Simulation summary

r2SCAN+rVV10 gives MnZrSe3 (P4/nmm) a formation energy of -1.07 eV/atom.

PET-OMAD-S (machine-learned potential) gives monoclinic Ca6S5Te (C2/m) a formation energy of -2.10 eV/atom.

PBEsol gives tetragonal KNaTlPO4 (I-4) a formation energy of -1.97 eV/atom.

PBEsol predicts that triclinic Ru2Rh4Ni5 (P-1) has a formation energy of 0.07 eV/atom.

revTPSS gives monoclinic KSi2P3 (C2/c) a formation energy of -0.39 eV/atom.

LDA gives Ca6SeS5 (P-62m) a formation energy of -2.38 eV/atom.

r2SCAN gives a configurationally random alloy of TaxMn1−xB2 (x = 0.75) (P6/mmm) a formation energy of -0.61 eV/atom.

SevenNet-l3i5 (machine-learned potential) predicts that CdMgSSe (Pmm2) has a formation energy of -0.99 eV/atom.

r2SCAN predicts that monoclinic Ag5SbS4 (C2/m) has a formation energy of -0.10 eV/atom.

As measured, As2S3 (P21/c) has a formation enthalpy of -85.8 kJ/mol, or -0.178 eV/atom (α, orpiment, 298.15 K). r2SCAN0 predicts that orpiment (arsenic trisulfide) has a formation energy of -0.17 eV/atom.

r2SCAN predicts that rhombohedral CaGe(SO4)3 (R3c) has a formation energy of -1.74 eV/atom.

r2SCAN predicts that cubic TiVRe2 (Fm-3m) has a formation energy of -0.45 eV/atom.

BEEF-vdW predicts that monoclinic Bi4GeSe3 (P2/c) (remark: doubtful: it includes the strain energy of another functional's geometry) has a formation energy of -0.08 eV/atom.

optB88-vdW predicts that monoclinic TaNb3P2N2 (Cm) (remark: doubtful: it includes the strain energy of another functional's geometry) has a formation energy of -1.01 eV/atom.

r2SCAN gives cubic PdIn2 (Fm-3m) a formation energy of -0.48 eV/atom.

r2SCAN predicts that tetragonal Sc2NiRu (P4/mmm) has a formation energy of -0.58 eV/atom.

HSE06 predicts that cubic pyrochlore bismuth pyrotitanate has a formation energy of -2.22 eV/atom.

r2SCAN predicts that TlLuZr2O6 (R-3) has a formation energy of -3.16 eV/atom.

r2SCAN+rVV10 gives a random alloy of CdS0.75Te0.25 (P63mc) a formation energy of -0.70 eV/atom.

r2SCAN+rVV10 gives triclinic C12H14Cl4N2Pt (P-1) a formation energy of -0.23 eV/atom.

r2SCAN gives MnFePt2Ni4 (P-4m2) (2 + 2 superlattice) a formation energy of -0.26 eV/atom.

r2SCAN+U gives trigonal KW3Cl9 (P-31m) a formation energy of -1.08 eV/atom.

r2SCAN+rVV10 gives monoclinic InAlSSe (Pm) (remark: doubtful: it includes the strain energy of another functional's geometry) a formation energy of -0.79 eV/atom.

PET-OMat-S (machine-learned potential) gives cubic LaYCu2 (Fm-3m) a formation energy of -0.18 eV/atom.